[DFT-r2SCAN] MgPtSi₂ in P2₁/m, No. 11 (remark: metallic, and in good metals electrons carry most of the heat): K/G = 2.87, longitudinal sound velocity = 5.04 km s⁻¹, S-wave velocity VS = 2.46 km s⁻¹, mean sound velocity vm = 2.76 km s⁻¹, ΘD = 322 K, theoretical minimum κL = 0.85 W/mK
[DFT-r2SCAN] cobalt monoboride (CoB) in Pnma, No. 62, germanium dissolved at low concentration: E_sol(Ge_Co) = 3.54 eV, E_sol(Ge_Co) at the solubility limit = 3.56 eV, ΔV per Ge-for-Co substitution = 5.4 Å^3